DFT results

- ZrNbSn (I4/mmm), +1% (110) biaxial strain: HSE06 density of states within about 0.2 eV of the Fermi level 0.429 states/eV per atom, energy relative to the unstrained cell 4.363 meV/atom, mean in-plane stress, positive in tension 3.247 GPa
- PdAu₄Ag (F4̄3m): LDA (VWN) density of states within about 0.2 eV of the Fermi level 0.340 states/eV per atom